First-principles data

formula, symmetry, theory, remark, net moment [μB/formula unit]
monoclinic Cr2SSe3, Cm, r2SCAN+rVV10, doubtful: it relaxed to a cell whose proportions differ from the given one's by over 8%; another spin order may be lower, 4.03
tetragonal KLiPa2Se5, I4/mcm, r2SCAN+rVV10, -, 2.00
tetragonal CFe4Mn4, I4/mmm, r2SCAN, -, 4.11
hexagonal Au2U, P6/mmm, r2SCAN, -, 0.00
monoclinic CuFeO7P2, C2, PBEsol, another spin order may be lower, 5.00
rhombohedral Al14Fe6Ni7, R-3, r2SCAN, -, 0.00
tetragonal Co2InU2, P4/mbm, r2SCAN, -, 3.17
orthorhombic B4CuNi3Pr2, C222, PBEsol, another spin order may be lower, 4.81
Na2Li2RhO4, C2/m, PBEsol, -, 1.00
ZrCoPt2, I4/mmm, AM05, -, 1.41
tetragonal Co6LuScTi4, I4/mmm, r2SCAN, another spin order may be lower, 4.20
orthorhombic CsGaS3Zn, Amm2, r2SCAN, -, 0.00
La3CoSn3, C2/m, r2SCAN, -, 0.00
tetragonal InKTe2, I4/mcm, r2SCAN+rVV10, -, 0.00
BaCu2SiO4, I4/mcm, r2SCAN, -, 0.00
Li5CrF7, P1, r2SCAN+U, the magnetic order is undecided, 4.00
monoclinic CaFeO5Si, C2/c, r2SCAN, -, 0.00
rhombohedral Ac3Rb3Te8U, R-3m, r2SCAN+rVV10, -, 2.00
cubic Mg2Si, Fm-3m, HSE06, -, 0.00
Co3BeSi4, C2/m, r2SCAN, -, 0.00
triclinic Ca5Ge6O28SiTeZr3, P1, r2SCAN, -, 0.00
hexagonal GeMnPt, P-6m2, r2SCAN, -, 3.94
tetragonal Co3Ir5, P4/mmm, PBEsol, another spin order may be lower, 3.23
rhombohedral S33Ta16, R3m, r2SCAN+rVV10, the magnetic order is undecided, 2.17